First-principles data

Ca3In2Si3O12 (space group Ia-3d), O vacancy | r2SCAN with HSE06 band edges (remark: further charges may be stable) | zero phonon line (hole capture at charge 0): 2.88 eV | relaxation energy (hole capture at charge 0): 1.47 eV | mean phonon energy (hole capture at charge 0): 56 meV | classical barrier to nonradiative capture (hole capture at charge 0): 0.34 eV | emission peak if radiative (hole capture at charge 0): 1.41 eV | emission width at 300 K (hole capture at charge 0): 0.76 eV
tetragonal Ba2Cu4BiSb3 (space group P-4m2, No. 115) | r2SCAN | states at the Fermi level per eV per atom of its element (Ba 5d): 0.19 | states at the Fermi level per eV per atom of its element (Cu 3d): 0.15 | states at the Fermi level per eV per atom of its element (Bi 6s): 0.034 | states at the Fermi level per eV per atom of its element (Bi 6p): 0.50 | states at the Fermi level per eV per atom of its element (Sb 5s): 0.029 | states at the Fermi level per eV per atom of its element (Sb 5p): 0.46
monoclinic Y2O2(O2) (space group C2/m, No. 12) | r2SCAN | vibrational free energy (50 K): 64 meV/atom | vibrational free energy (100 K): 63 meV/atom | vibrational free energy (200 K): 55 meV/atom | vibrational free energy (298 K): 39 meV/atom | vibrational free energy (600 K): -46 meV/atom | vibrational free energy (1000 K): -215 meV/atom
tetragonal FeCo4 (space group I4/mmm, No. 139) | r2SCAN | states at the Fermi level: 0.79 per eV per atom
trigonal NaScSe2 (space group P3m1, No. 156) | PBEsol | volume: 24.9 Å³ per atom
Ba2Pd6InGe (space group C2/m) | r2SCAN | volume: 22.9 Å³ per atom
tetragonal Zn4SSeTe2 (space group I-42m, No. 121) | PET-MAD-S 1.6 (machine-learned potential) | bulk modulus: 55 GPa
trigonal RbMgIrCl6 (space group P312, No. 149) | SCAN+rVV10 | energy of formation: -1.56 eV per atom
Sb21Si15Te64 glass | r2SCAN+rVV10 (remark: a learned potential made the glass) | density: 5.18 g/cm³
AgIn5S8 (space group F-43m), electrons | r2SCAN + SOC (remark: The undoped crystal's own electrons and holes change the coefficient by 10 μV/K or more up to 10¹⁸ per cm³ at 600 K and up to 10¹⁹ at 900 K, and the second set's often at heavier doping and lower temperature too. Those values hang on the gap, and on giving electrons and holes the same relaxation time. r2SCAN usually makes a gap too narrow. HSE06 gives these bands a gap of 0.95 eV) | Seebeck coefficient at 300 K (doping 1e+18 per cm³): -232 μV/K | Seebeck coefficient at 300 K (doping 1e+19 per cm³): -82 μV/K | Seebeck coefficient at 300 K (doping 1e+20 per cm³): -23 μV/K
rhombohedral K3B6O10Br (space group R3m, No. 160), barium substituting for potassium (BaK), in the growth limit that most favours this defect | r2SCAN with HSE06 band edges | formation energy with Fermi level at valence band top (charge +1): -3.34 eV | formation energy with Fermi level at valence band top (charge 0): 2.18 eV | formation energy with Fermi level at valence band top (charge -1): 8.59 eV
tetragonal ZnIrSbO6 (space group P42nm, No. 102) | HSE06 | calculated band gap: 1.77 eV